Computed values

TlYGeBr<sub>6</sub> (P312, no. 149), neutral Tl self-interstitial (Tl<sub>i</sub>), 27-atom cell | PBEsol (remark: doubtful: the moment doesn't fit the electron count, so bands are partly filled on this k-mesh) | net spin magnetization integrated over the cell: 0.750 μ_B | max. atomic spin moment m<sub>s</sub>: 0.134 μ_B
Cu2GeTe0.733Se2.267 (Imm2), random alloy | r2SCAN+rVV10 | mean atomic volume: 22.4 Å³ per atom
Ni<sub>2</sub>Pd<sub>2</sub>CoMn (P2/m, no. 10), +1.5% uniaxial strain along [010] | PBEsol | mean density of states in a window of roughly ±0.2 eV centred on E<sub>F</sub>: 1.131 states/eV per atom | spin polarization P close to the Fermi level: -24.54 % | max. atomic spin moment m<sub>s</sub>: 3.245 μ_B | strain energy E<sub>s</sub>: 1.539 meV/atom | σ<sub>uniaxial</sub> (tensile > 0): 2.471 GPa
Cr<sub>4</sub>MnAgS<sub>8</sub> (F-43m, no. 216) | r2SCAN | 3p orbital population per S atom (occupied states): 4.7 | S 3p-band center vs. E<sub>F</sub> (occupied states): -3.19 eV
LuLaS<sub>3</sub> (Pnma, no. 62) | HSE06 | computed lowest direct bandgap: 3.46 eV | computed band gap in the presence of spin-orbit coupling: 3.35 eV
CdHg5Te6 (P3m1), neutral Hg-on-Te antisite (site 3 of 6), 36-atom cell, from the pure elements | r2SCAN (remark: doubtful) | energy of formation: 1.69 eV
Ag<sub>4</sub>SeS (P4mm, no. 99) | r2SCAN shifted to the HSE06 gap | static index of refraction (electronic only): 2.72 | high-frequency dielectric constant: 7.42 | optical constant n at 589 nm: 3.12 | Δn(λ → ∞): 0.185 | birefringence at a wavelength of 589 nm: 0.395 | direct absorption edge (α = 1 μm⁻¹): 2.45 eV
BeCdSi<sub>2</sub>Bi<sub>4</sub> (I-4, no. 82) | r2SCAN (remark: without LO-TO splitting) | highest optical phonon frequency at Γ: 403 1/cm
C5H7NO (P21/c) | r2SCAN+rVV10 | average Bader charge of C: 0.28 e | average Bader charge of H: 0.18 e | average Bader charge of O: -1.28 e | average Bader charge of N: -1.38 e
IrCr<sub>3</sub>Hf<sub>2</sub> (P6<sub>3</sub>/mmc, no. 194), substitutional Ti on the Hf site (Ti<sub>Hf</sub>), 25% Ti | LDA | mean density of states in a window of roughly ±0.4 eV centred on E<sub>F</sub>: 0.937 states/eV per atom
Na5NpTe4 (Immm) | r2SCAN+rVV10 | electron DOS effective mass: 12 m₀ | effective DOS N<sub>c</sub> (T = 300 K): 1e+21 per cm³ | energy separation to the next conduction band of the same spin: 0.02 eV | hole mass: 3.7 m₀ | density of states effective mass of holes: 7.3 m₀ | N<sub>v</sub> at 300 K: 4.9e+20 per cm³
Ga<sub>3</sub>Ca<sub>4</sub>Ge (Pmm2, no. 25), on the lattice of Sr4Ga3Ge | PBEsol | mean density of states in a window of roughly ±0.2 eV centred on E<sub>F</sub>: 0.633 states/eV per atom